DFT results

CsMnF4·2H2O (No. 15) was studied in HSE06, where its computed energy gap equals 4.11 eV.
Holes in K(HF)(H2PO4) (No. 14) was studied in r2SCAN + spin-orbit coupling (remark: The holes are so heavy that they may hop rather than move in bands, which the calculation assumes), where its 600 K Seebeck coefficient when doped to 1e+18 carriers per cubic centimeter equals 862 μV/K, its 600 K Seebeck coefficient when doped to 1e+19 carriers per cubic centimeter equals 663 μV/K, its 600 K Seebeck coefficient when doped to 1e+20 carriers per cubic centimeter equals 465 μV/K and its 600 K Seebeck coefficient when doped to 1e+21 carriers per cubic centimeter equals 264 μV/K.
neodymium orthoantimonate (No. 14) was studied in r2SCAN, where its rms atomic displacement of neodymium per Cartesian direction at 298 K equals 0.071 Å, its rms atomic displacement of antimony per Cartesian direction at 298 K equals 0.056 Å and its rms atomic displacement of oxygen per Cartesian direction at 298 K equals 0.083 Å.
Within HSE06, MgZnCu2N (No. 123) is found to have a computed energy gap of 0.00 eV.